Simulation summary

Cu2MgSiSe2S2 (Fmm2), Al on Mg's site by DD-RSH-CAM (remark: further charges may be stable) => (+/0) charge transition level above the VBM 2.39 eV, donor ionization energy (+/0) 0.61 eV, acceptor ionization energy (0/−) 2.66 eV, (0/−) charge transition level below the CBM 0.34 eV
a-Nb₂O₅, Nb-site Ta, mean over sites by HSE06 hybrid DFT (remark: this method failed its lab check; a learned potential made the glass) => (+/0) charge transition level above the VBM 0.95 eV, donor ionization energy (+/0) 3.37 eV
SrNb₂O₆ (strontium niobium oxide) (P2₁/c), O-site N, site 4e at 0.45 0.64 0.71 by r2SCAN with HSE06 band edges => (3+/2+) charge transition level above the VBM 1.82 eV, (3+/2+) charge transition level below the CBM 2.72 eV
HfGe₂O₆ (C2/c), O-site Cl, site 8f at 0.13 0.49 0.95 by HSE06 hybrid DFT => (+/−) charge transition level above the VBM 4.15 eV, (+/−) charge transition level below the CBM 1.81 eV
monoclinic ZrO₂, complex of Zr-site Mg and Zr-site Ca by HSE06 hybrid DFT (remark: the host may rearrange around Ca_Zr–Mg_Zr(0); the host may rearrange around Ca_Zr–Mg_Zr(-1)) => acceptor ionization energy (0/−) 1.28 eV, (0/−) charge transition level below the CBM 3.93 eV
Sr3ScP3 (P21/c), Sc vacancy by r2SCAN+rVV10 with HSE06 band edges => (3+/+) charge transition level above the VBM 0.92 eV, (3+/+) charge transition level below the CBM 1.43 eV
cubic diamond (C), complex of a H interstitial and a substitutional Ge impurity by HSE06 hybrid DFT (remark: Ge_C–H_i(0) is lower with its parts further apart) => (+/0) charge transition level above the VBM 2.18 eV, donor ionization energy (+/0) 3.13 eV, acceptor ionization energy (0/−) 3.88 eV, (0/−) charge transition level below the CBM 1.43 eV
amorphous Zr2Al2O7, interstitial C, mean over sites by HSE06 hybrid DFT (remark: this method failed its lab check; a learned potential made the glass) => (+/0) charge transition level above the VBM 3.37 eV, donor ionization energy (+/0) 1.90 eV, acceptor ionization energy (0/−) 3.66 eV, (0/−) charge transition level below the CBM 1.61 eV, (−/2−) charge transition level above the VBM 3.52 eV, (−/2−) charge transition level below the CBM 1.75 eV
hafnon (HfSiO₄), Hf antisite on the Si site by DD-RSH-CAM => (0/2−) charge transition level above the VBM 7.76 eV, (0/2−) charge transition level below the CBM 1.19 eV, (2−/4−) charge transition level above the VBM 8.32 eV, (2−/4−) charge transition level below the CBM 0.63 eV
SiSe₂ (P2₁/c), Si-site B, site 4e at 0.36 0.2 0.36 by HSE06 hybrid DFT => (+/0) charge transition level above the VBM 0.40 eV, donor ionization energy (+/0) 2.85 eV, acceptor ionization energy (0/−) 0.84 eV, (0/−) charge transition level below the CBM 2.41 eV
Ba₂HfO₄ (barium hafnium oxide) (I4/mmm), H interstitial by HSE06 hybrid DFT => (+/−) charge transition level above the VBM 3.31 eV, (+/−) charge transition level below the CBM 1.54 eV
Pb2B2O5 (P1), Bi on Pb's site, site 1a at 0.75 0.49 0.17 by r2SCAN with HSE06 band edges (remark: further charges may be stable) => (+/0) charge transition level above the VBM 2.91 eV, donor ionization energy (+/0) 0.85 eV, acceptor ionization energy (0/−) 2.93 eV, (0/−) charge transition level below the CBM 0.84 eV
alpha-quartz SiO₂ (P3₂21), complex of a H interstitial and Si-site Zr by r2SCAN meta-GGA => (+/−) charge transition level above the VBM 4.00 eV
Ga2SiS (I-42d), Si vacancy by DD-RSH-CAM (remark: further charges may be stable) => (2+/0) charge transition level above the VBM 0.42 eV, (2+/0) charge transition level below the CBM 1.70 eV, (0/2−) charge transition level above the VBM 1.16 eV, (0/2−) charge transition level below the CBM 0.96 eV
InGaZnO₄ (indium gallium zinc oxide) (P2/m), complex of an O-site vacancy and Ga-site Al, an ordered alloy by HSE06 hybrid DFT => (2+/0) charge transition level above the VBM 2.54 eV, (2+/0) charge transition level below the CBM 0.44 eV
RbMoO3(IO3) (Pna21), O vacancy, site 4a at 0.06 0.52 0.97 by r2SCAN with HSE06 band edges (remark: further charges may be stable) => (2+/+) charge transition level above the VBM 2.62 eV, (2+/+) charge transition level below the CBM 1.13 eV
Ge(SeO₃)₂ (Pa-3), Ge-site Mn by HSE06 hybrid DFT => acceptor ionization energy (0/−) 2.91 eV, (0/−) charge transition level below the CBM 2.18 eV, (−/2−) charge transition level above the VBM 4.28 eV, (−/2−) charge transition level below the CBM 0.81 eV
skutterudite Co₂Ge₃Te₃, Te-site As, site 18f at 0.05 0.6 0.6 by r2SCAN with HSE06 band edges (remark: further charges may be stable) => (+/−) charge transition level above the VBM 0.06 eV, (+/−) charge transition level below the CBM 1.04 eV
4H-SiC, silicon divacancy by r2SCAN meta-GGA (remark: v_Si–v_Si(0) can rearrange into a lower defect; v_Si–v_Si(-1) can rearrange into a lower defect; the host may rearrange around v_Si–v_Si(-1)) => acceptor ionization energy (0/−) 1.24 eV
wurtz-stannite Cu₂CdSiSe₄, Cu-site Cr by HSE06 hybrid DFT => (+/0) charge transition level above the VBM 0.74 eV, donor ionization energy (+/0) 0.83 eV
P₄ON₆ (Pnnm), N antisite on the O site by r2SCAN with HSE06 band edges => (+/0) charge transition level above the VBM 0.37 eV, donor ionization energy (+/0) 5.65 eV, acceptor ionization energy (0/−) 1.54 eV, (0/−) charge transition level below the CBM 4.48 eV
SrMg₂As₂ (strontium magnesium arsenide) (P-3m1), Mg-site Li by r2SCAN+rVV10 with HSE06 band edges => acceptor ionization energy (0/−) 0.05 eV, (0/−) charge transition level below the CBM 1.90 eV
Zn₃Se₂S (Cc), Se-site N, site 4a at 0.38 0.08 0.13 by HSE06 hybrid DFT => acceptor ionization energy (0/−) 0.09 eV, (0/−) charge transition level below the CBM 2.59 eV
trigonal SbI₃, Sb-site Te by r2SCAN+rVV10 with HSE06 band edges => (+/0) charge transition level above the VBM 1.20 eV, donor ionization energy (+/0) 1.41 eV, acceptor ionization energy (0/−) 1.34 eV, (0/−) charge transition level below the CBM 1.27 eV
NaCuZrS3 (Cmcm), Cu on Zr's site by HSE06 hybrid DFT => (−/2−) charge transition level above the VBM 0.17 eV, (−/2−) charge transition level below the CBM 1.24 eV, (2−/3−) charge transition level above the VBM 0.72 eV, (2−/3−) charge transition level below the CBM 0.68 eV
β-Si₃N₄, complex of Si-site Mg and Si-site Mg by PBE0 => (2−/3−) charge transition level above the VBM 2.69 eV
SI2O6 (C2/c), interstitial O by HSE06 hybrid DFT => (+/0) charge transition level above the VBM 0.42 eV, donor ionization energy (+/0) 2.66 eV, (0/2−) charge transition level above the VBM 2.51 eV, (0/2−) charge transition level below the CBM 0.57 eV
argutite (GeO₂), complex of a H interstitial and an O-site vacancy by HSE06 hybrid DFT (remark: the atom fills the vacancy) => (3+/+) charge transition level above the VBM 1.72 eV, (3+/+) charge transition level below the CBM 2.02 eV
Rb₂Na₃ReO₆ (rubidium sodium rhenium oxide) (C2/m), O-site N, site 8j at 0.22 0.37 0.7 by HSE06 hybrid DFT => acceptor ionization energy (0/−) 2.13 eV, (0/−) charge transition level below the CBM 1.41 eV
Bi2WO6 (Pca21), interstitial W by HSE06 hybrid DFT => (6+/4+) charge transition level above the VBM 2.42 eV, (6+/4+) charge transition level below the CBM 0.93 eV, (4+/2+) charge transition level above the VBM 2.82 eV, (4+/2+) charge transition level below the CBM 0.54 eV
C9H21P (P-1), H vacancy, site 2i at 0.21 0.45 0.49 by DD-RSH-CAM => (+/0) charge transition level above the VBM 1.83 eV, donor ionization energy (+/0) 5.79 eV, acceptor ionization energy (0/−) 5.30 eV, (0/−) charge transition level below the CBM 2.32 eV
Cd₃Te₂Se (Cc), Cd-site Li, site 4a at 0 0.08 0 by HSE06 hybrid DFT => acceptor ionization energy (0/−) 0.05 eV, (0/−) charge transition level below the CBM 1.42 eV